Calculations on GeVO₄ in Cmmm with r²SCAN+U shifted to the HSE06 gap yield a static index of refraction (electronic only) of 2.28, an electronic dielectric constant of 5.21, a n(589 nm) of 2.38, a long-wavelength birefringence of 0.173, an optical birefringence at 589 nm of 0.197 and a V-number of 15.
Calculations on RaCa2In6O12 in P-6 with r2SCAN yield a mean atomic volume of 13 A^3/atom.
With r²SCAN + spin-orbit coupling, we obtain for CB electrons in C₅H₄Cl₂Cu₃N₃ in P2₁/m (remark: The undoped crystal's own electrons and holes change the coefficient by 10 μV/K or more up to 10¹⁸ per cm³ at 600 K and up to 10¹⁹ at 900 K, and the second set's often at heavier doping and lower temperature too. Those values hang on the gap, and on giving electrons and holes the same relaxation time. r2SCAN usually makes a gap too narrow. HSE06 gives these bands a gap of 2.11 eV) a Seebeck coefficient (1e+18 cm⁻³ doping, 600 K) of -693 μV K⁻¹, a Seebeck coefficient (1e+19 cm⁻³ doping, 600 K) of -508 μV K⁻¹, a Seebeck coefficient (1e+20 cm⁻³ doping, 600 K) of -311 μV K⁻¹ and a Seebeck coefficient (1e+21 cm⁻³ doping, 600 K) of -119 μV K⁻¹.
Calculations on crystalline Ni3Al on amorphous ZrO2 with 7 O/nm² between them with r2SCAN (remark: a learned potential made the glass) yield a metal work function after separation from the dielectric of 5.583 eV and an unrelaxed work of separation of 3.901 J/m2.
With r²SCAN+rVV10, we obtain for Ni₆Mg₂B in Fm-3m a mass density of 6.85 g/cm³, an E_hull (compound itself excluded from the hull) of 9 meV atom⁻¹, a cohesive energy of the solid of 4.59 eV per atom and a Fermi-level density of states of 0.77 per eV per atom.
With r2SCAN, we obtain for VNiGa2 in P4/mmm a worst-axis ρ0λ of 22.9 ×10⁻¹⁶ Ω m².
Calculations on Zn₉Mg₂Ca₃ in Immm with r2SCAN yield a number of 3d electrons per zinc atom in filled states of 10 and a barycentre of the filled part of the Zn 3d band referenced to the Fermi energy of -7.43 eV.
With r2SCAN, we obtain for Ta₂BiInO₈ in P-1 an orientationally averaged electronic relative permittivity εr,∞ of 5.250 and a directionally averaged long-wavelength refractive index of 2.291.